{"compound": "C₆H₄O₄S₂", "space_group": "P1", "method": "r2SCAN+D4", "net magnetic moment [μB/formula unit]": 0.00}